Computed values

[HISS] Rh2In3 [P-3m1], -2.4% uniaxial strain along [0001], other dimensions held: calculated electronic band gap = 0.00 eV
[HSEsol] Ti2GaN, (11-20) film, about 9 Å thick (on the ordered crystal's own axes), with Fe for the outermost Ti: calculated electronic band gap = 0.00 eV
[HSE06] monoclinic Cd2SbAs [P2_1/c, No. 14]: calculated electronic band gap = 0.44 eV
[HSE06] monoclinic CrPaO5 [C2, No. 5]: calculated electronic band gap = 2.00 eV